Calculated properties

formula & symmetry & system & functional & remark & result \\
\hline
Hf2ZrIr6Pt3 & C2/m & under biaxial strain of -0.75% in the (001) plane & PET-OMat-S (machine-learned potential) & - & lowest optical-branch frequency at the BZ center (negative for an imaginary mode) 85.60 cm⁻¹ \\
BaLa2Sc2O7 & P42/mnm & Zr substitutional on La (ZrLa), defect formation energy minimized over growth conditions & r2SCAN with HSE06 band edges & - & formation energy in the +1 charge state with the Fermi level at the valence band maximum -2.93 eV; formation energy in the -1 charge state with the Fermi level at the valence band maximum 6.78 eV \\
Y3Mg2Rh3Zn & Amm2 & - & r²SCAN & - & unsigned quadrupole coupling constant (QCC) of Zn 7.93 MHz; highest zero-field quadrupole resonance frequency of the Zn nuclei 2.35 MHz \\
wittichenite-type Cu3SbS3 & - & hole carriers & r2SCAN+SOC & The undoped crystal's own electrons and holes change the coefficient by 10 μV/K or more up to 10¹⁸ per cm³ at 900 K, and the second set's often at heavier doping and lower temperature too. Those values hang on the gap, and on giving electrons and holes the same relaxation time. r2SCAN usually makes a gap too narrow. HSE06 gives these bands a gap of 1.93 eV & thermoelectric power (TEP) at 600 K with doping of 1e+18 per cubic centimetre 683 μV/K; thermoelectric power (TEP) at 600 K with doping of 1e+19 per cubic centimetre 485 μV/K; thermoelectric power (TEP) at 600 K with doping of 1e+20 per cubic centimetre 294 μV/K; thermoelectric power (TEP) at 600 K with doping of 1e+21 per cubic centimetre 129 μV/K \\
AuInSb2 & P2/m & - & r2SCAN+rVV10 & - & calculated energy gap including spin-orbit interaction 0.00 eV \\
TiV2P & Cmcm & - & r²SCAN & - & mean net atomic charge of Ti from Bader analysis 1.16 e; mean net atomic charge of V from Bader analysis 0.40 e; mean net atomic charge of P from Bader analysis -1.96 e \\
SbO2F & Cc & - & r²SCAN & - & Sb 5s electron count per atom (filled states) 0.7; antimony 5s band centre (filled states only, valence band top at zero) -8.20 eV; Sb 5p electron count per atom (filled states) 1.0; antimony 5p band centre (filled states only, valence band top at zero) -4.75 eV; O 2p electron count per atom (filled states) 5.0; oxygen 2p band centre (filled states only, valence band top at zero) -1.79 eV \\
LiY3Te4 & I4/mmm & wavelength: 633, thickness: 10 & GGA-PBEsol & - & ΔR between polarizations at 633 nm 2 points; mean absorption cross section per unit volume of a small sphere in water at wavelengths from 400 to 700 nm 8.2 μm² per μm³; mean absorption cross section per unit volume of a small sphere in water at wavelengths from 700 to 1350 nm 17.1 μm² per μm³; imaginary part of the interband dielectric function averaged over 800–2500 nm 5.5 \\